Heusler Pd2MnAl | r2SCAN meta-GGA | calculated E_g: 0.00 eV